First-principles data

Compound; Symmetry; Functional; Remark; Result
Mo₂CrO₅; P1̄; r2SCAN+U; -; "unit cell volume (16 atoms) 183.2 Å³; volume per atom 11.45 Å³"
NiCoGeSi; P2₁; GGA-PBE; -; unit cell volume (8 atoms) 96.02 Å³
TlCsI₃; Pm3̄m; GGA-PBE; -; unit cell volume (5 atoms) 248.1 Å³
AuAg4; I4/mmm; PET-OMat-S (machine-learned potential); -; unit cell volume (10 atoms) 178.3 Å³
Cd3Hg5S7Se; P3m1; r²SCAN; -; "unit cell volume (16 atoms) 421.2 Å³; volume per atom 26.33 Å³"
3R-molybdenum disulphide; R3m; r2SCAN+rVV10; -; "unit cell volume (hexagonal axes) 162.3 Å³; number of atoms in the cell 9"
RuNaAs; P2₁/c; r²SCAN; -; "unit cell volume 223.8 Å³; number of atoms in the cell 12"
PtYSi; I4₁md; r²SCAN; -; unit cell volume (Z = 4) 240.4 Å³
rutile titania; -; r²SCAN; -; "unit cell volume 62.40 Å³; number of formula units Z 2"
W₂MoHf₃N₆; P3; GGA-PBEsol; -; "unit cell volume 136.7 Å³; number of atoms in the cell 12"
CuTe2F; P21/c; optB86b-vdW; -; unit cell volume (Z = 4) 385.3 Å³
Ca₆AsP₂I₃; C2/m; GGA-PBEsol; -; "unit cell volume (24 atoms) 697.2 Å³; volume per atom 29.05 Å³"
Cu₂GeSeS₂; Imm2; r2SCAN+rVV10; -; unit cell volume (Z = 2) 229.0 Å³
Cs2TiBr5I; I4mm; DFT-LDA; -; "unit cell volume (Z = 2) 579.6 Å³; volume per atom 32.20 Å³"
CsCl-type MnNi; -; GGA-PBEsol; -; "unit cell volume 23.62 Å³; number of formula units Z 1"
Pb₂ZrTiO₆ (PZT 50/50); P4mm; LAK; -; unit cell volume (10 atoms) 141.9 Å³
Ta₂Mg₄O₉; P3; GGA-PBEsol; -; "unit cell volume (30 atoms) 330.4 Å³; volume per atom 11.01 Å³"
BeB₆C; C2/m; r²SCAN; -; "unit cell volume 225.3 Å³; number of formula units Z 4; volume per atom 7.040 Å³"
BaSr3; Pm-3m; GGA-PBEsol; -; "unit cell volume (4 atoms) 216.6 Å³; volume per atom 54.14 Å³"
Sb₂SSe₂; P3̄m1; rev-vdW-DF2; -; "unit cell volume 133.4 Å³; number of atoms in the cell 5"
Pt₂NaKRb₂C₄; Cm; PET-OMAD-S (machine-learned potential); -; "unit cell volume 471.8 Å³; number of formula units Z 2; volume per atom 23.59 Å³"
LiKTeBr₄Cl₂; C2; GGA-PBEsol; -; "unit cell volume 568.9 Å³; number of formula units Z 2"
GaNaSi; P6₃/mmc; SevenNet-0 (machine-learned potential); -; unit cell volume (Z = 2) 140.7 Å³
Nb₃Zr₅; Pm; DFT-LDA; -; "unit cell volume 158.8 Å³; number of atoms in the cell 8"
GaRh₂; P6₃/mmc; r²SCAN; -; "unit cell volume 83.04 Å³; number of formula units Z 2"
K₆Te₅; P31m; GGA-PBE; -; "unit cell volume 509.6 Å³; number of formula units Z 1"
SiO₂ (silicon dioxide); P6₄22; BKS (force field); -; "unit cell volume 124.3 Å³; number of atoms in the cell 9; volume per atom 13.81 Å³"
RuTe₂ (ruthenium ditelluride); Pa3̄; r²SCAN; -; "unit cell volume 267.3 Å³; number of formula units Z 4"
NbSSe; P6̄m2; PBE+D3(BJ); -; unit cell volume (6 atoms) 119.1 Å³
PtRhCu₂; P4mm; PET-MAD-S 1.6 (machine-learned potential); -; unit cell volume (Z = 1) 52.46 Å³
MoAg₂BaS₄; I222; GGA-PBEsol; not the ground state; "unit cell volume 367.8 Å³; number of formula units Z 2"
WSnPtS₆; P3m1; rev-vdW-DF2; -; unit cell volume (Z = 1) 179.4 Å³